Calculated properties

| Crystal | System | Theory | Remark | Result |
|---|---|---|---|---|
| Ti33.33O66.67 glass | C replacing O | DFT-HSE06 | this method failed its lab check; a learned potential made the glass | standard deviation over sites of the transition level above valence band (+1/0) 0.24 eV; standard deviation over sites of the transition level above valence band (0/-2) 0.11 eV |
| Al40O60 glass | electrons trapped by the film itself | DFT-HSE06 | this method failed its lab check; a learned potential made the glass | standard deviation over sites of the transition level above valence band (-1/-2) 0.51 eV; standard deviation over sites of the transition level above valence band (0/-2) 0.34 eV |
| amorphous Si4O5N2 | Cl on O's site | DFT-HSE06 | this method failed its lab check in oxides; a learned potential made the glass; HSE06 spreads holes too much in silica; the carrier often lies away from the defect | standard deviation over sites of the transition level above valence band (+1/0) 0.17 eV; standard deviation over sites of the transition level above valence band (0/-1) 0.45 eV; standard deviation over sites of the transition level above valence band (+1/-1) 0.25 eV |
| Si42.86N57.14 glass | Co at an interstitial site | DFT-HSE06 | this method failed its lab check in oxides; a learned potential made the glass; often metastable; the carrier often lies away from the defect | standard deviation over sites of the transition level above valence band (+3/+2) 0.30 eV |